Computed values

r²SCAN predicts that MgCoGe (P4/nmm, #129) has a S_vib(50 K) of 4.5 J/(mol K), a S_vib(100 K) of 21.0 J/(mol K), a S_vib(200 K) of 56.7 J/(mol K), a S_vib(298 K) of 82.8 J/(mol K), a S_vib(600 K) of 132.6 J/(mol K) and a S_vib(1000 K) of 170.4 J/(mol K).

r²SCAN gives Li8N2Se (I4_1md, #109) a S_vib(50 K) of 11 J/(mol K), a S_vib(100 K) of 43 J/(mol K), a S_vib(200 K) of 123 J/(mol K), a S_vib(298 K) of 196 J/(mol K), a S_vib(600 K) of 360 J/(mol K) and a S_vib(1000 K) of 494 J/(mol K).

r²SCAN gives Zr3CN2 (Immm) a S_vib(50 K) of 3.6 J/(mol K), a S_vib(100 K) of 21.6 J/(mol K), a S_vib(200 K) of 68.4 J/(mol K), a S_vib(298 K) of 110.4 J/(mol K), a S_vib(600 K) of 201.6 J/(mol K) and a S_vib(1000 K) of 274.8 J/(mol K).

r²SCAN+rVV10 predicts that CaIn2P2 (R-3m, #166) has a S_vib(50 K) of 18.5 J/(mol K), a S_vib(100 K) of 55.5 J/(mol K), a S_vib(200 K) of 118.5 J/(mol K), a S_vib(298 K) of 163.0 J/(mol K), a S_vib(600 K) of 246.5 J/(mol K) and a S_vib(1000 K) of 309.5 J/(mol K).

r²SCAN+U predicts that Na3Li3Fe2F12 (Ia-3d) has a S_vib(50 K) of 30 J/(mol K), a S_vib(100 K) of 120 J/(mol K), a S_vib(200 K) of 308 J/(mol K), a S_vib(298 K) of 462 J/(mol K), a S_vib(600 K) of 776 J/(mol K) and a S_vib(1000 K) of 1022 J/(mol K).

r²SCAN gives La2TeF4 (R-3m, #166) a S_vib(50 K) of 21.7 J/(mol K), a S_vib(100 K) of 70.7 J/(mol K), a S_vib(200 K) of 156.1 J/(mol K), a S_vib(298 K) of 217.7 J/(mol K), a S_vib(600 K) of 333.9 J/(mol K) and a S_vib(1000 K) of 421.4 J/(mol K).

r²SCAN predicts that Ag3GeP7 (P2_1/m, #11) has a S_vib(50 K) of 37 J/(mol K), a S_vib(100 K) of 107 J/(mol K), a S_vib(200 K) of 227 J/(mol K), a S_vib(298 K) of 317 J/(mol K), a S_vib(600 K) of 495 J/(mol K) and a S_vib(1000 K) of 632 J/(mol K).

r²SCAN gives Er4YAl15 (R-3m, #166) a S_vib(50 K) of 32 J/(mol K), a S_vib(100 K) of 142 J/(mol K), a S_vib(200 K) of 374 J/(mol K), a S_vib(298 K) of 548 J/(mol K), a S_vib(600 K) of 878 J/(mol K) and a S_vib(1000 K) of 1130 J/(mol K).

r²SCAN gives Sc2CrIr5B2 (P4/mbm) a S_vib(50 K) of 23 J/(mol K), a S_vib(100 K) of 84 J/(mol K), a S_vib(200 K) of 196 J/(mol K), a S_vib(298 K) of 278 J/(mol K), a S_vib(600 K) of 439 J/(mol K) and a S_vib(1000 K) of 563 J/(mol K).

r²SCAN gives NiRhAs (P4/nmm) a S_vib(50 K) of 7.2 J/(mol K), a S_vib(100 K) of 28.5 J/(mol K), a S_vib(200 K) of 67.2 J/(mol K), a S_vib(298 K) of 93.9 J/(mol K), a S_vib(600 K) of 144.3 J/(mol K) and a S_vib(1000 K) of 182.1 J/(mol K).

r²SCAN+rVV10 gives AcPaS4 (P4/mmm, #123) a S_vib(50 K) of 24.0 J/(mol K), a S_vib(100 K) of 69.0 J/(mol K), a S_vib(200 K) of 145.8 J/(mol K), a S_vib(298 K) of 199.2 J/(mol K), a S_vib(600 K) of 300.0 J/(mol K) and a S_vib(1000 K) of 375.6 J/(mol K).

r²SCAN+rVV10 gives BaAs (P-62m, #189) a S_vib(50 K) of 15.4 J/(mol K), a S_vib(100 K) of 39.0 J/(mol K), a S_vib(200 K) of 70.0 J/(mol K), a S_vib(298 K) of 89.0 J/(mol K), a S_vib(600 K) of 123.4 J/(mol K) and a S_vib(1000 K) of 148.8 J/(mol K).

r²SCAN predicts that praseodymium scandium borate (PrSc3(BO3)4) (C2/c, #15) has a S_vib(50 K) of 18 J/(mol K), a S_vib(100 K) of 70 J/(mol K), a S_vib(200 K) of 194 J/(mol K), a S_vib(298 K) of 306 J/(mol K), a S_vib(600 K) of 568 J/(mol K) and a S_vib(1000 K) of 796 J/(mol K).

r²SCAN+rVV10 predicts that tetragonal thallium monoselenide (TlSe) has a S_vib(50 K) of 27.6 J/(mol K), a S_vib(100 K) of 53.4 J/(mol K), a S_vib(200 K) of 85.0 J/(mol K), a S_vib(298 K) of 104.2 J/(mol K), a S_vib(600 K) of 138.8 J/(mol K) and a S_vib(1000 K) of 164.2 J/(mol K). When TlSe (I4/mcm) is measured, the standard entropy is 102.6 J/(mol K) (298 K).

r²SCAN predicts that SrPdVO5 (P-1, #2) has a S_vib(50 K) of 12.0 J/(mol K), a S_vib(100 K) of 45.6 J/(mol K), a S_vib(200 K) of 114.4 J/(mol K), a S_vib(298 K) of 170.4 J/(mol K), a S_vib(600 K) of 289.6 J/(mol K) and a S_vib(1000 K) of 385.6 J/(mol K).

r²SCAN predicts that zinc fluorogermanate (ZnGeF6) (P-31c, #163) has a S_vib(50 K) of 11.2 J/(mol K), a S_vib(100 K) of 42.4 J/(mol K), a S_vib(200 K) of 112.8 J/(mol K), a S_vib(298 K) of 171.2 J/(mol K), a S_vib(600 K) of 294.4 J/(mol K) and a S_vib(1000 K) of 392.8 J/(mol K).